crystal, space group, functional, result
L10 VPt, -, PBEsol, cell volume (2 atoms) 27.55 Å³
orthorhombic Mg7SiN6, No. 72, r2SCAN, cell volume 633.4 Å³; number of atoms in the cell 56
ScHf2N3, P-3m1, PET-OMat-S (machine-learned potential), cell volume (Z = 1) 69.64 Å³
orthorhombic InBi3Se2Te4, No. 44, PET-MAD-S 1.6 (machine-learned potential), cell volume (Z = 2) 626.4 Å³
orthorhombic KAgHgSe2, No. 36, r2SCAN+rVV10, cell volume (Z = 4) 550.4 Å³
monoclinic Li4Mg5Ta2O12, No. 5, r2SCAN, cell volume (46 atoms) 448.0 Å³
tetragonal MoMnAl, No. 107, LDA, cell volume 77.30 Å³; number of atoms in the cell 6
Heusler Co2MnGa, -, LDA, cell volume (Z = 4) 174.2 Å³; volume per atom 10.89 Å³
tetragonal ScRhGeAl4, No. 123, HSE06, cell volume 117.4 Å³; number of atoms in the cell 7
tetragonal Na3NpF8, No. 139, r2SCAN+U, cell volume 312.7 Å³; number of formula units Z 2; volume per atom 13.03 Å³
C6H5CuOS, P212121, r2SCAN+rVV10, cell volume (Z = 4) 566.7 Å³
monoclinic CHN5O3, No. 9, r2SCAN+D3(BJ), cell volume 435.9 Å³; number of atoms in the cell 40
trigonal Hg2Mn4Se5Te, No. 156, PBEsol, cell volume 321.5 Å³; number of formula units Z 1
orthorhombic Zr2AuGa, No. 47, PET-OMat-S (machine-learned potential), cell volume 77.13 Å³; number of formula units Z 1; volume per atom 19.28 Å³
trigonal Zr3S5Te, No. 156, r2SCAN+D3(BJ)-ATM, cell volume 218.2 Å³; number of formula units Z 1; volume per atom 24.24 Å³
cubic RuGe, No. 221, PBEsol, cell volume (2 atoms) 27.12 Å³
orthorhombic V2MoSi, No. 40, PET-MAD-S 1.6 (machine-learned potential), cell volume 213.7 Å³; number of formula units Z 4
hexagonal Zr3Si3P8, No. 174, LDA, cell volume 257.6 Å³; number of formula units Z 1
tetragonal Ti4Ga5Sn, No. 83, r2SCAN, cell volume 162.2 Å³; number of atoms in the cell 10
monoclinic Rb3NbSeSTe2, No. 8, r2SCAN, cell volume 636.7 Å³; number of atoms in the cell 16
Zn4S2SeTe, I-4, LDA, cell volume 342.6 Å³; number of formula units Z 2
trigonal ZrTa2C2Si, No. 164, PBEsol, cell volume 80.86 Å³; number of formula units Z 1; volume per atom 13.48 Å³
cubic LaYGaAl, No. 216, r2SCAN, cell volume (16 atoms) 402.7 Å³
HIrS2, P3m1, r2SCAN, cell volume (Z = 1) 62.96 Å³; volume per atom 15.74 Å³
rhombohedral Bi2SSe2, No. 166, r2SCAN+D3(BJ), "cell volume (hexagonal axes, Z = 3) 419.6 Å³; volume per atom 27.97 Å³"
monoclinic AgTaS3, No. 12, r2SCAN, cell volume (Z = 4) 397.8 Å³; volume per atom 19.89 Å³
trigonal B6P5N, No. 157, PBE, cell volume (Z = 1) 128.0 Å³
cubic Mg3HgO4, No. 221, r2SCAN, cell volume 89.12 Å³; number of formula units Z 1
orthorhombic La2Zn7Ag, No. 38, PET-OMat-S (machine-learned potential), cell volume (20 atoms) 407.4 Å³; volume per atom 20.37 Å³
monoclinic V3RuOs2Be2, No. 5, r2SCAN, cell volume 390.7 Å³; number of atoms in the cell 32
Sr2SnBi4, I4/mmm, r2SCAN+rVV10, cell volume 474.2 Å³; number of formula units Z 2
Zr2C, P-3m1, r2SCAN, cell volume 52.41 Å³; number of atoms in the cell 3